First-principles data

Calculations on amorphous Ga47In31Zn22 oxide with r²SCAN with HSE06's shift (remark: a learned potential made the glass) yield a refractive index at a wavelength of 633 nm of 1.996. Calculations on amorphous 56.1SnO₂·26.6Ga₂O₃·17.3In₂O₃ with r²SCAN with HSE06's shift (remark: a learned potential made the glass) yield a refractive index at a wavelength of 633 nm of 2.045. Calculations on amorphous 60Ga₂O₃-40MgO (mol%) with r²SCAN with HSE06's shift (remark: a learned potential made the glass) yield a refractive index at a wavelength of 633 nm of 1.829. With r²SCAN with HSE06's shift, we obtain for amorphous 54SnO₂·24.8In₂O₃·21.2Ga₂O₃ (remark: a learned potential made the glass) a refractive index at a wavelength of 633 nm of 2.057. With r²SCAN with HSE06's shift, we obtain for amorphous B₃₉N₃₉C₂₂ (density 2.855 g/cm³) (remark: a learned potential made the glass; this method failed a lab check: refractive index) a refractive index at a wavelength of 633 nm of 2.498. Calculations on amorphous 40.4In₂O₃-42.6SnO₂-6.6Ga₂O₃-10.3ZnO (mol%) with r²SCAN with HSE06's shift (remark: a learned potential made the glass) yield a refractive index at a wavelength of 633 nm of 2.107. Calculations on amorphous Zn33Ga28Sn21In18 oxide with r²SCAN with HSE06's shift (remark: a learned potential made the glass) yield a refractive index at a wavelength of 633 nm of 2.039.